| formula | space group | system | method | remark | result |
|---|---|---|---|---|---|
| Ni2RhAl | P4/mmm | on the lattice of Pt2RhAl | r2SCAN+SOC | - | magnetization M 0.4 Bohr magnetons per atom |
| (001) Ca3Ag4Ge4 surface | Immm, #71 | terminated by a half-occupied layer of Ca, with 2 Ag beneath | r2SCAN meta-GGA | - | vacuum work function 3.4 eV |
| Mg2CdZnSe4 | Cm, #8 | -0.8% equibiaxial strain in (001) | r2SCAN meta-GGA | - | low-frequency dielectric constant 8 |
| BaRhPdBi2 | P21/m, #11 | - | r2SCAN+rVV10 | - | interband contribution to ε_2 at 0.5 eV 51; interband contribution to ε_2 at 0.75 eV 40; interband contribution to ε_2 at 1 eV 31; interband contribution to ε_2 at 1.25 eV 23; interband contribution to ε_2 at 1.5 eV 15; interband contribution to ε_2 at 2 eV 7.9 |
| HfZr2Pt3 | Immm, #71 | - | DFT (PBEsol) | - | formation energy per atom -1.1 eV atom⁻¹ |
| WMoSSe3 | Pm, #6 | uniaxial [010] strain of +0.8% | GFN1-xTB (tight binding) | doubtful: it relaxed to a cell whose proportions differ from the given one's by over 8% | harmonic mean of the directional hole effective masses 1.056 m₀; strain energy E_s 0.571 meV per atom; uniaxial stress (tension positive) 1.204 GPa |
| cubic Sc2O3 | Ia-3 | interstitial Si, in the growth that favours it most | r2SCAN with HSE06 band edges | - | formation energy at the VBM for charge state +4 -9.89 eV; formation energy at the VBM for charge state +3 -5.49 eV; formation energy at the VBM for charge state 0 6.07 eV; formation energy at the VBM for charge state -1 10.99 eV |
| PbGe3 | I-42d, #122 | - | TM | doubtful: it includes the strain energy of another functional's geometry | formation energy per atom 0.2 eV atom⁻¹ |
| Co4PtFe4 | I4/mmm, #139 | - | MACE-MPA-0 (machine-learned potential) | - | formation energy per atom 0.0 eV atom⁻¹ |
| Cr3Tc2C4 | R3m | (10-14) surface, no spin | r2SCAN meta-GGA | - | specific surface energy 3.0 J/m² |
| (001) La5AuTe4 surface | I4/mmm, #139 | - | r2SCAN meta-GGA | - | specific surface energy 0.4 J/m² |
| potassium fluoroboratoberyllate (KBe2(BO3)F2) | R32, #155 | - | r2SCAN meta-GGA | - | stiffness matrix element C11 240 GPa; stiffness matrix element C12 65.7 GPa; stiffness matrix element C13 19.4 GPa; stiffness matrix element C33 28.2 GPa; stiffness matrix element C44 21.9 GPa; stiffness matrix element C14 6.6 GPa |
| Sr5Ir3O12 | P-62m | - | r2SCAN meta-GGA | - | mean on-site interatomic force constant (IFC) for Sr 132 N/m; mean on-site interatomic force constant (IFC) for Ir 547 N/m; mean on-site interatomic force constant (IFC) for O 182 N/m |
| Na4HgP2 | R-3m, #166 | - | r2SCAN+rVV10 | - | average electron effective mass 0.71 m₀ |
| Pt2AlCrO8 | Immm, #71 | for T = 300 K | r2SCAN meta-GGA | - | median speed of heat-carrying phonons along the highest-κ direction 3.4 km/s; median relaxation time of heat-carrying phonons along the highest-κ direction 24 ps |
| Cu2SiTe3 | Cc, #9 | - | r2SCAN and r2SCAN+rVV10 | - | low-frequency dielectric constant 16 |
| Sm2ZrS5 | Pnma, #62 | for T = 300 K | r2SCAN meta-GGA | - | phonon frequency at 50% of cumulative κ_lat (grain size 100 nm) 54 cm⁻¹; phonon frequency at 90% of cumulative κ_lat (grain size 100 nm) 150 cm⁻¹ |
| PbMn2SnO8 | Cmmm, #65 | 119Sn Mössbauer effect | r2SCAN meta-GGA | - | Sn isomer shift relative to CaSnO3 or SnO2 0.10 mm/s; nuclear quadrupole splitting of Sn -0.57 mm/s; EFG tensor eigenvalue V_zz for Sn 6.86 ×10²¹ V/m²; EFG asymmetry (Sn) 0.13 |
| tetragonal InGaSb2 (001) [zincblende (100)]/zinc-blende ZnTe (100), coincidence cell 2 | - | - | r2SCAN+rVV10 | not checked against measurements | band offset VBM(InGaSb2) − VBM(ZnTe) 0.47 eV; band offset CBM(InGaSb2) − CBM(ZnTe) -1.26 eV |
| rubidium fluorosulfite (RbSO2F) | P21/m, #11 | - | r2SCAN meta-GGA | - | modulus of rigidity (G) 9.1 GPa; Young's modulus of elasticity 23.3 GPa; Poisson's ratio ν 0.28; density 2.92 g/cm3; bulk modulus −V(∂P/∂V) 17.1 GPa; A_U 1.1 |
| Zn3Ga3Al | P63/m, #176 | - | r2SCAN meta-GGA | - | density of states at the Fermi level 0.35 per eV per atom |
| AgSe | I4/m, #87 | uniaxial [001] strain of +1.2% | DFT (PBEsol) | - | mean atomic volume 24 Å^3/atom |
| La2YAg | Imm2 | - | r2SCAN meta-GGA | - | mean La Bader volume 31.8 Å3; mean Y Bader volume 26.5 Å3; mean Ag Bader volume 34.6 Å3 |
| PdAu4Zn | C2/m, #12 | - | r2SCAN meta-GGA | - | interband contribution to ε_2 at 3 eV 9.3; interband contribution to ε_2 at 5 eV 5.3 |